DFT results

Within PBEsol, CrMo (space group Pm-3m) is found to have a bulk modulus of 279 GPa.
trigonal Cs2PtIrO6 (space group P-3m1) was studied in r2SCAN, where its net moment equals 0.00 μB per atom.
Within rev-vdW-DF2, an atomically thin sheet of hexagonal boron arsenide (space group P6_3/mmc) (5 layers thick) (remark: doubtful: differences from other cells or methods may come from unequal k-meshes, smearings or other settings) is found to have a cleavage energy of 0.30 J/m².
scheelite-type BaMoO4 (space group I41/a) (at 3 GPa) was studied in PBEsol (remark: doubtful), where its hole mass (harmonic mean over directions) equals 2.777 m_e.